DFT results

| crystal | symmetry | case | theory | result |
|---|---|---|---|---|
| aluminium arsenate | I-4 | - | r2SCAN+rVV10 | net magnetization 0.00 Bohr magnetons per atom |
| tritin tetroxide | Pbam | 600 K | r2SCAN meta-GGA | median group velocity of heat-carrying phonons along the direction of highest thermal conductivity 2.3 km/s; median lifetime of the phonons responsible for heat conduction along the easiest heat-flow direction 4.2 ps |
| Au1 Ba3 Ge2 In3 | P-62m | - | r2SCAN meta-GGA | reflectance dip wavelength 520 nm; R at the reflectance dip 53 % |
| theta-Al2O3 | C2/m | Si on Al's site next to interstitial H | HSE06 hybrid DFT | metastable (+2/+1) CTL above the VBM 4.94 eV; metastable (+2/+1) CTL below the CBM 1.63 eV; metastable (+1/0) CTL above the VBM 2.27 eV; metastable donor ionization energy (+1/0) 4.30 eV |